Computed values

Lu3GaSe2 (No. 71)
functional: r2SCAN
interband contribution to ε2 at 3 eV: 8.4
interband contribution to ε2 at 5 eV: 7.3

Fe5P6TeO24 (No. 1)
functional: r2SCAN+U shifted to the HSE06 gap
theoretical E_onset − Eg: 0.41 eV
threshold energy for direct absorption of 10 per micrometer: 2.59 eV
α_dir(589 nm): 2.0 per μm
photovoltaic efficiency limit of a 0.5 μm film from direct optical transitions: 7.7 %

SrZrSe3 (No. 62)
functional: r2SCAN+rVV10
vibrational Helmholtz energy A_vib at 50 K: 24 meV per atom
vibrational Helmholtz energy A_vib at 100 K: 19 meV per atom
vibrational Helmholtz energy A_vib at 200 K: -5 meV per atom
vibrational Helmholtz energy A_vib at 298 K: -39 meV per atom
vibrational Helmholtz energy A_vib at 600 K: -190 meV per atom
vibrational Helmholtz energy A_vib at 1000 K: -450 meV per atom

Ag2HgSiSe3S (No. 8)
functional: r2SCAN and r2SCAN+rVV10
electronic dielectric constant: 8.11
ε0 − ε∞: 6.25
refractive index (RI): 2.85
optical anisotropy Δn: 0.263
reflectivity below the band gap: 0.231
electronic polarizability volume: 32.6 Å³ per formula unit

Rb6Si10O23 (No. 38)
functional: r2SCAN
crystal density: 3.09 g/cc

PtIn6Si2O9 (No. 225)
functional: r2SCAN
shear modulus μ: 62.0 GPa
elastic modulus: 163 GPa
negative ratio of transverse to axial strain: 0.32
crystal density: 7.29 g/cc
bulk modulus B: 148 GPa
universal anisotropy index A^U: 0.65

Cu2CdGeS4 (I-42m)
functional: r2SCAN shifted to the HSE06 gap
long-wavelength refractive index: 2.68
electronic dielectric constant: 7.17
refractive index n (λ = 589 nm): 2.95
long-wavelength birefringence: 0.099
589 nm birefringence: 0.162
threshold energy for direct absorption of 1 per micrometer: 1.63 eV

Sr2RuSbO6 (No. 14)
functional: r2SCAN
maximum spin moment within an atomic sphere: 0.63 μ_B
energy of the lowest competing magnetic order relative to the lowest altermagnetic order: -1.3 meV per magnetic atom

Y3C2 (No. 166), +1.6% biaxial (11-20) strain at constant perpendicular cell length
functional: SevenNet-0 (machine-learned potential)
strain energy per atom: 4.826 meV per atom
mean in-plane stress σ∥ (positive = tensile): 2.213 GPa

Hf3ScTi4P4 (No. 107)
functional: MACE-MPA-0 (machine-learned potential)
V/N: 16 Å3/atom

La7P5S (No. 63)
functional: r2SCAN+rVV10
occupation n_5d per La atom: 2.0
occupation n_4f per La atom: 0.2
lanthanum 4f band centre (filled states only, Fermi level at zero): -2.16 eV
occupation n_3p per P atom: 3.8
phosphorus 3p band centre (filled states only, Fermi level at zero): -2.52 eV
occupation n_3p per S atom: 4.7

Ti2CSb (R-3m)
functional: r2SCAN
ΔHf: -0.7 eV atom⁻¹

C14H15FN2O2S (No. 2)
functional: r2SCAN+rVV10
energy above the convex hull: 204 meV per atom
cohesive energy: 4.87 eV atom⁻¹
crystal density: 1.50 g/cc

MoTa2Nb4 (No. 12), at p = 6 GPa
functional: r2SCAN
lattice parameter a: 10.25 Å
b-axis length: 3.240 Å
c-axis lattice parameter: 7.315 Å
crystal density: 11.48 g/cc
mean nearest-neighbour (NN) spacing: 2.753 Å
smallest first-neighbour distance of tantalum: 2.739 Å

CoZr4S8 (No. 12)
functional: r2SCAN
electric field gradient (EFG) Vzz at cobalt nuclei: 2.07 ×10²¹ V/m²
quadrupole asymmetry parameter for cobalt: 0.43
absolute value of the nuclear quadrupole coupling constant of cobalt: 21.0 MHz
highest Co NQR frequency: 4.42 MHz

YRh6Si4 (P-6m2)
functional: r2SCAN
average Bader volume per Y atom: 14.1 Å3
average Bader volume per Rh atom: 16.7 Å3
average Bader volume per Si atom: 10.9 Å3